With r2SCAN+D3(BJ), we obtain for Se2Te2TiZr in C2/m, No. 12 a conventional cell volume (12 atoms) of 317.8 Å³ and a volume per atom of 26.48 Å³. Calculations on AsCd2Ge2P3 in C2, No. 5 with WC yield a cell volume V of 365.5 Å³, a number of formula units Z of 2 and a volume per atom of 22.84 Å³. Calculations on Mo3S5TaTe3 in Pm, No. 6 with PBE+D3(BJ) yield a volume of the conventional unit cell (12 atoms) of 240.3 Å³. Calculations on ordered Zr0.5Ti0.5Te2 in P2/m, No. 10 with rVV10 yield a unit-cell volume of 178.0 Å³ and a number of atoms in the cell of 6. With HISS, we obtain for LiAgGa2S4 in I-42m a volume of the unit cell (Z = 2) of 326.9 Å³. Calculations on NbSe3S8 in C2 with HSE06+D3(BJ) yield a conventional cell volume (Z = 2) of 501.7 Å³ and a volume per atom of 20.90 Å³. Calculations on Bi2Cr4O11 in C2/m, No. 12 with PBE+U yield a volume of the conventional unit cell of 403.9 Å³, a number of atoms in the cell of 34 and a volume per atom of 11.88 Å³. Calculations on Co3FeLi4O8 in R-3m, No. 166 with CHGNet 0.3.0 (machine-learned potential) yield a unit cell volume (hexagonal axes) of 406.8 Å³, a number of formula units Z of 3 and a volume per atom of 8.474 Å³. Calculations on Ga2Ru2Y in I4/mmm, No. 139 with r²SCAN yield a volume of the unit cell (Z = 2) of 179.2 Å³. With r²SCAN, we obtain for IrMo3Zr2 in P63/mmc, No. 194 a unit cell volume of 213.3 Å³ and a number of formula units Z of 2. Calculations on AuCu2GeTe4 in I-42m with r²SCAN yield a cell volume (Z = 2) of 438.5 Å³ and a volume per atom of 27.41 Å³. Calculations on Chevrel-phase Li2Mo3S4 with B3LYP yield a unit cell volume (hexagonal axes) of 931.5 Å³ and a number of atoms in the cell of 54. With r2SCAN+rVV10, we obtain for Cu2Te6Tl3 in I4/mmm, No. 139 a cell volume V of 664.2 Å³ and a number of atoms in the cell of 22. With r2SCAN+rVV10, we obtain for O4Zn2Zr in Imma, No. 74 a volume of the conventional unit cell of 328.4 Å³, a number of atoms in the cell of 28 and a volume per atom of 11.73 Å³. With r²SCAN, we obtain for InRhZn in Cmcm, No. 63 a unit cell volume of 199.7 Å³ and a number of formula units Z of 4. With r²SCAN, we obtain for FeN4SrZr2 in Cmcm, No. 63 a cell volume V of 418.2 Å³, a number of formula units Z of 4 and a volume per atom of 13.07 Å³.